CdSn2Se2Te (P3m1, No. 156)
functional: rev-vdW-DF2
volume of the conventional unit cell (6 atoms): 171.2 Å³
volume per atom: 28.53 Å³

V-Cr compound V7Cr (P-4m2, No. 115)
functional: PBEsol
volume of the conventional unit cell (Z = 1): 103.6 Å³

Sn3Ge3Se5Te (P4mm, No. 99)
functional: SOGGA11
volume of the conventional unit cell (Z = 1): 287.8 Å³
volume per atom: 23.98 Å³

HgSn2ZnS4 (C2/m)
functional: HSE06
volume of the conventional unit cell: 367.6 Å³
number of formula units Z: 2

MnFe3O5 (Cmcm)
functional: r²SCAN+U
volume of the conventional unit cell: 368.6 Å³
number of formula units Z: 4
volume per atom: 10.24 Å³

zinc-blende silicon carbide
functional: AM05
volume of the conventional unit cell (Z = 4): 82.91 Å³

LuWO4 (P2/c)
functional: HSE06
volume of the conventional unit cell: 142.5 Å³
number of formula units Z: 2

silver hafnium titanium oxide (Ag2HfTiO5) (P-1, No. 2)
functional: r2SCAN
volume of the conventional unit cell (Z = 8): 967.7 Å³

lead tin sulfide (Pb3SnS4) (R3m, No. 160)
functional: r2SCAN
volume of the conventional unit cell (hexagonal axes): 638.9 Å³
number of formula units Z: 3

V-Au compound V8Au (I4/mmm, No. 139)
functional: r2SCAN
volume of the conventional unit cell (18 atoms): 245.7 Å³
volume per atom: 13.65 Å³

indium gallium aluminum antimonide (In2GaAl2Sb5) (Imm2, No. 44)
functional: PET-MAD-S 1.6+D3(BJ) (machine-learned potential)
volume of the conventional unit cell: 619.0 Å³
number of formula units Z: 2
volume per atom: 30.95 Å³

Ti4V2CN (P-3m1)
functional: SevenNet-0 (machine-learned potential)
volume of the conventional unit cell (8 atoms): 106.8 Å³
volume per atom: 13.35 Å³

gold mercury sulfide (AuHgS) (C2/m, No. 12)
functional: r2SCAN
volume of the conventional unit cell (12 atoms): 299.5 Å³

NaNCO (R3m, No. 160)
functional: WC
volume of the conventional unit cell (hexagonal axes): 174.7 Å³
number of atoms in the cell: 12

Al3InPAsSb2 (Amm2, No. 38)
functional: OFR2
volume of the conventional unit cell (16 atoms): 421.4 Å³

Ni-Au compound NiAu3 (P4/mmm, No. 123)
functional: PET-OMat-S (machine-learned potential)
volume of the conventional unit cell: 64.33 Å³
number of atoms in the cell: 4
volume per atom: 16.08 Å³

tantalum palladium germanide (TaPdGe) (P-62m, No. 189)
functional: PBEsol
volume of the conventional unit cell: 139.6 Å³
number of atoms in the cell: 9

SrCaHf2O6 (Pmc21)
functional: r2SCAN
volume of the conventional unit cell: 263.8 Å³
number of atoms in the cell: 20

Ce-Pt-Zn compound CePt2Zn3 (P6/mmm, No. 191)
functional: MACE-MPA-0 (machine-learned potential)
volume of the conventional unit cell: 107.0 Å³
number of atoms in the cell: 6

Ba2AuN (R3m)
functional: PBEsol
volume of the conventional unit cell (hexagonal axes): 323.9 Å³
number of formula units Z: 3

magnesium cadmium sulfide (MgCd2S3) (Cm, No. 8)
functional: r2SCAN
volume of the conventional unit cell: 293.1 Å³
number of formula units Z: 2
volume per atom: 24.43 Å³

potassium lanthanum yttrium oxide (K2LaYO4) (P2/m, No. 10)
functional: WC
volume of the conventional unit cell (8 atoms): 135.6 Å³

C12H11CdCl2N5O3 (P-1, No. 2)
functional: r²SCAN+rVV10
volume of the conventional unit cell (68 atoms): 734.4 Å³

LiIn2AsSe2 (I-4m2)
functional: r²SCAN+rVV10
volume of the conventional unit cell: 318.5 Å³
number of formula units Z: 2

Be4SbAsN6 (Cm, No. 8)
functional: PBEsol
volume of the conventional unit cell: 219.6 Å³
number of formula units Z: 2

ScTeS (P-1, No. 2)
functional: r2SCAN
volume of the conventional unit cell: 157.6 Å³
number of atoms in the cell: 6

Sr4Pt (P2/m)
functional: MS-B86bl
volume of the conventional unit cell (5 atoms): 240.6 Å³

vanadium tungsten carbide (V2WC3) (P-62c, No. 190)
functional: PBEsol
volume of the conventional unit cell: 113.8 Å³
number of atoms in the cell: 12

CuAuAl2Se4 (I-4)
functional: HSE06
volume of the conventional unit cell (16 atoms): 368.2 Å³

hafnium ruthenium carbide (HfRuC) (P-62m, No. 189)
functional: PET-MAD-S 1.6 (machine-learned potential)
volume of the conventional unit cell: 111.6 Å³
number of atoms in the cell: 9

MnFeAs (P-62m)
functional: SevenNet-l3i5 (machine-learned potential)
volume of the conventional unit cell (Z = 3): 117.1 Å³

Nb3CN2 (P-62m, No. 189)
functional: PBEsol
volume of the conventional unit cell: 64.91 Å³
number of atoms in the cell: 6